First-principles data

formula; space group; method; result
Ca₂CoPoO₆; P2₁/c; r2SCAN+U; "unit cell volume 249.6 Å³; number of formula units Z 2"
TaRhRu₂; I4̄m2; MS1; cell volume (Z = 2) 115.3 Å³
Be5CdTe6; P31m; PET-OMat-S (machine-learned potential); "unit cell volume 295.7 Å³; number of formula units Z 1; volume per atom 24.64 Å³"
Fe₂CoNi; P4/mmm; PBEsol; "volume of the conventional unit cell (4 atoms) 42.94 Å³; volume per atom 10.73 Å³"
NaNb₂PTe₂; P3̄m1; PBE; "volume of the conventional unit cell 138.3 Å³; number of atoms in the cell 6"
TaRePb2Si2; C2/m; PBEsol; "unit-cell volume (Z = 2) 212.1 Å³; volume per atom 17.68 Å³"
TiTaNbAl₉; Cm; PBEsol; "cell volume 375.9 Å³; number of formula units Z 2; volume per atom 15.66 Å³"
KPt₂Se₃; R3̄m; rev-vdW-DF2; "unit cell volume (hexagonal axes) 910.8 Å³; number of formula units Z 6; volume per atom 25.30 Å³"
Pd₄Pt₂AlIn; I4/mmm; SCAN+rVV10; cell volume (16 atoms) 239.0 Å³
InGaSe₂; P3m1; LDA; volume of the unit cell (8 atoms) 206.8 Å³
galena (PbS); Fm3̄m; r2SCAN+rVV10; "unit cell volume 210.3 Å³; number of atoms in the cell 8; volume per atom 26.29 Å³"
Sr₂Ni₄SnGe₃; P4̄m2; r²SCAN; "unit cell volume 180.4 Å³; number of atoms in the cell 10"
HfYB₄; Pmmm; PET-OMAD-S (machine-learned potential); "volume of the unit cell 64.24 Å³; number of atoms in the cell 6"
Ti₂Ni; I4/mmm; r²SCAN; "volume of the unit cell (Z = 2) 86.65 Å³; volume per atom 14.44 Å³"
LiIS3; P63; SevenNet-0 (machine-learned potential); "unit cell volume 451.3 Å³; number of atoms in the cell 10"
Ge2Si; Imm2; PBEsol; unit cell volume (12 atoms) 270.5 Å³
SiGe; Imm2; PBE; volume of the conventional unit cell (12 atoms) 263.3 Å³
Na₆ZnGa₂; R3̄m; PET-MAD-S 1.6 (machine-learned potential); "cell volume (hexagonal axes, Z = 3) 706.6 Å³; volume per atom 26.17 Å³"
Ba3Ta3O10; Cmmm; r²SCAN; cell volume (64 atoms) 983.7 Å³
ZrS₂; Cmc2₁; SevenNet-0+D3(BJ) (machine-learned potential); "volume of the conventional unit cell 260.3 Å³; number of atoms in the cell 12; volume per atom 21.69 Å³"
Cu4AuPO4; P-1; r2SCAN+rVV10; "unit-cell volume 964.0 Å³; number of formula units Z 8"
V₂Pd₉Zn; P4/mmm; r²SCAN; volume of the unit cell (12 atoms) 174.2 Å³
Rh5B4; P63/mmc; PBE; "volume of the conventional unit cell 196.6 Å³; number of atoms in the cell 18"
PuGa₂; P6/mmm; r²SCAN; "volume of the conventional unit cell 60.26 Å³; number of atoms in the cell 3; volume per atom 20.09 Å³"